At the PBEsol+DMFT at 600 K with U = 7.3 eV and a fixed double counting level, Pd2Co2Re (space group P6_3/mmc) (u: 7.3, double counting: fixed, kelvin: 600) shows a magnetic-ion character at the poorer band edge in DMFT, set to 0 if gapless or if a wide band determines the gap of 0.0 %.